First-principles data

Formula & Space group & System & Functional & Remark & Result \\
\hline
cubic K$_3$BiSe$_3$ & P2$_1$3 & - & r²SCAN+rVV10 & - & principal EFG component V$_{zz}$ at the Bi site -28.3 ×10²¹ V/m²; EFG asymmetry parameter η at the Bi site 0.00; Bi quadrupolar coupling constant C$_Q$ (absolute value) 289 MHz; position of the highest-frequency peak in the bismuth NQR spectrum 48.1 MHz; principal EFG component V$_{zz}$ at the Se site 31.6 ×10²¹ V/m²; EFG asymmetry parameter η at the Se site 0.16 \\
farringtonite Mg3(PO4)2 & P21/c & - & r²SCAN & - & electron Fröhlich coupling constant 2.18; electron polaron binding energy 180 meV; m*$_{pol}$ (electron) 0.78 m₀; hole Fröhlich coupling constant 10.2; mean longitudinal optical phonon energy 80 meV \\
rhombohedral SrBi$_2$InO$_6$ & R3 & - & r²SCAN & - & bulk modulus B 113 GPa \\
monoclinic Bi$_6$Zn$_2$Ru$_8$O$_{27}$ & C2 & - & r²SCAN & - & total magnetic moment per atom 0.0 μB per atom \\
trigonal VMoP$_2$ & P-3m1 & - & HSE06 & - & elastic tensor component C$_{13}$ 155.6 GPa; elastic tensor component C$_{33}$ 503.6 GPa; elastic tensor component C$_{44}$ 249.8 GPa; VRH Poisson's ratio 0.209; longitudinal sound speed in the polycrystalline material 8.255 km s⁻¹; shear sound speed (polycrystalline) 5.008 km s⁻¹ \\
Sr$_{0.5}$Pb$_{0.5}$HfO$_3$/Ba$_{0.5}$Ca$_{0.5}$Sn$_{0.75}$Ti$_{0.25}$O$_3$ interface grown on Ba$_{0.5}$Ca$_{0.5}$Sn$_{0.75}$Ti$_{0.25}$O$_3$(001) & - & - & a dielectric-dependent hybrid+SOC & this method failed a lab check: barrier for electrons & conduction band offset of Ba$_{0.5}$Ca$_{0.5}$Sn$_{0.75}$Ti$_{0.25}$O$_3$ with respect to Sr$_{0.5}$Pb$_{0.5}$HfO$_3$ -0.109 eV \\
KLaPdO3 & C2/m & - & r²SCAN+SOC & The undoped crystal's own electrons and holes change the coefficient by 10 μV/K or more up to 10¹⁹ per cm³ at 600 K and up to 10²⁰ at 900 K, and the second set's often at heavier doping and lower temperature too. Those values, of which some even have their sign reversed, hang on the gap, and on giving electrons and holes the same relaxation time. r2SCAN usually makes a gap too narrow. HSE06 gives these bands a gap of 2.19 eV & thermopower of the undoped material at 600 K assuming DOS-proportional scattering -614 μV K⁻¹; thermopower of the undoped material at 900 K assuming DOS-proportional scattering -434 μV K⁻¹ \\
orthorhombic BaSr$_2$Au$_4$ & Immm & - & r²SCAN & metallic, and in good metals electrons carry most of the heat & Pugh ratio (K/G) 2.35; speed of longitudinal sound waves 2.84 km s⁻¹; transverse elastic wave velocity v$_t$ 1.48 km s⁻¹; average sound velocity 1.66 km s⁻¹; Debye temperature (Θ$_D$) 160 K; amorphous limit of the lattice thermal conductivity 0.34 W/(m K) \\
monoclinic Cs$_2$LiPaSe$_4$ & P2/m & - & r²SCAN+rVV10 & - & theoretical minimum vertical gap between the valence and conduction bands 1.44 eV; theoretical electronic band gap E$_g$ with SOC included 1.20 eV \\
cubic IrAl & P2$_1$3 & elements: metals & r²SCAN & - & formation energy of the most stable exchange antisite pair 2.08 eV \\
G-phase Ti$_6$Co$_{16}$Si$_7$ & - & - & r²SCAN & - & bulk modulus B 200 GPa \\
orthorhombic MgZrN$_2$ & Pnma & 600 K & r²SCAN & - & median group velocity of heat-carrying phonons along the direction of highest thermal conductivity 3.9 km s⁻¹; κ-weighted median phonon lifetime for transport along the most conductive direction 9.3 ps \\